NaCl-type yttrium bismuthide was studied in DFT (r2SCAN), where its volume of the conventional unit cell (8 atoms) equals 252.8 Å³. NdCoSi2 (space group Cmcm) was studied in DFT (r2SCAN), where its volume of the conventional unit cell equals 273.9 Å³ and its number of formula units Z equals 4. Within MACE-MPA-0 (machine-learned potential), Ta₅Mo (space group Cmmm) is found to have a volume of the conventional unit cell (12 atoms) of 212.8 Å³. Within hybrid DFT (HSE06), silicon mononitride (SiN) (space group Pnnm) is found to have a volume of the conventional unit cell (Z = 4) of 99.43 Å³. Rh2GaGe (space group Fm-3m) was studied in DFT (PBEsol), where its volume of the conventional unit cell (16 atoms) equals 219.7 Å³. Within DFT (PBE), Sr2TiNbO6 (space group P4/mmm) is found to have a volume of the conventional unit cell (Z = 1) of 128.6 Å³. Within DFT (r2SCAN), Li3Cu3Ta2Te8 (space group R3m) is found to have a volume of the conventional unit cell (hexagonal axes, 48 atoms) of 1443 Å³. KAgBiCl₆ (space group C2) was studied in r2SCAN+rVV10, where its volume of the conventional unit cell (18 atoms) equals 541.3 Å³. Within PET-OMat-S (machine-learned potential), NbTaW₂ (space group Cmm2) is found to have a volume of the conventional unit cell of 137.0 Å³ and a number of formula units Z of 2. wurtzite indium phosphide was studied in Vashishta (force field), where its volume of the conventional unit cell (Z = 2) equals 103.4 Å³. Rb₂Sn₂O₃ (space group R-3m) was studied in DFT (PBE), where its volume of the conventional unit cell (hexagonal axes) equals 516.9 Å³ and its number of atoms in the cell equals 21. Within MS0, TiTa2Cr (space group P4/mmm) is found to have a volume of the conventional unit cell of 63.58 Å³ and a number of formula units Z of 1. Within DFT (r2SCAN), Li₂PbSb₂O₇ (space group I4/mmm) is found to have a volume of the conventional unit cell of 285.1 Å³ and a number of atoms in the cell of 24. Within DFT (PBEsol), galena (lead sulfide) (space group Fm-3m) is found to have a volume of the conventional unit cell (Z = 4) of 205.7 Å³. CsYZnSe₃ (space group Cmcm) was studied in DFT (r2SCAN), where its volume of the conventional unit cell equals 733.0 Å³, its number of atoms in the cell equals 24 and its volume per atom equals 30.54 Å³. Within TM, scheelite strontium tungstate (space group I4₁/a) is found to have a volume of the conventional unit cell of 350.3 Å³, a number of formula units Z of 4 and a volume per atom of 14.60 Å³. Within DFT (PBEsol), Mo₃Ru₂Ni (space group P-6m2) is found to have a volume of the conventional unit cell (6 atoms) of 83.30 Å³. LiZrCoSi (space group F-43m) was studied in DFT (r2SCAN), where its volume of the conventional unit cell equals 210.5 Å³ and its number of atoms in the cell equals 16. ScBiAl2O6 (space group R3) was studied in r2SCAN+rVV10, where its volume of the conventional unit cell (hexagonal axes) equals 309.4 Å³ and its number of atoms in the cell equals 30. Within DFT (r2SCAN), Ni₃Pd₄H₂ (space group I-4m2) is found to have a volume of the conventional unit cell (18 atoms) of 199.3 Å³. CdPb₂HgSTe₃ (space group Pm) was studied in DFT (r2SCAN), where its volume of the conventional unit cell equals 296.8 Å³, its number of atoms in the cell equals 8 and its volume per atom equals 37.09 Å³. Heusler Pd2MnAl (space group Fm-3m) was studied in DFT (r2SCAN), where its volume of the conventional unit cell equals 232.8 Å³ and its number of atoms in the cell equals 16. Within DFT (PBEsol), scandium niobate (ScNbO₄) (space group F-43m) is found to have a volume of the conventional unit cell (Z = 4) of 676.0 Å³. In2AlP2As (space group P3m1) was studied in PET-OMAD-S (machine-learned potential), where its volume of the conventional unit cell (Z = 1) equals 147.2 Å³. Cu₄MnTe₃Se (space group Cm) was studied in DFT (PBEsol), where its volume of the conventional unit cell (18 atoms) equals 385.8 Å³ and its volume per atom equals 21.43 Å³. Within hybrid DFT (HSE06), chalcopyrite CdGeP2 (space group I-42d) is found to have a volume of the conventional unit cell of 359.8 Å³ and a number of atoms in the cell of 16. In₂Ga₃As₂Sb₃ (space group R3m) was studied in SevenNet-0 (machine-learned potential), where its volume of the conventional unit cell (hexagonal axes) equals 896.4 Å³ and its number of formula units Z equals 3. Within DFT (r2SCAN), VSi2 (space group Fddd) is found to have a volume of the conventional unit cell of 300.0 Å³ and a number of atoms in the cell of 24. Nb₂VN₃ (space group Immm) was studied in PET-OMat-S (machine-learned potential), where its volume of the conventional unit cell equals 124.5 Å³ and its number of atoms in the cell equals 12. Within r2SCAN+rVV10, zinc phosphorus triselenide (Zn₂P₂Se₆) (space group R-3) is found to have a volume of the conventional unit cell (hexagonal axes, Z = 3) of 683.1 Å³ and a volume per atom of 22.77 Å³. Bi8PdO8Br12 (space group C2/m) was studied in r2SCAN+rVV10, where its volume of the conventional unit cell (Z = 2) equals 1284 Å³. C14H14Cl2HgN2O (space group P-1) was studied in r2SCAN+D3(BJ), where its volume of the conventional unit cell equals 740.3 Å³ and its number of atoms in the cell equals 68.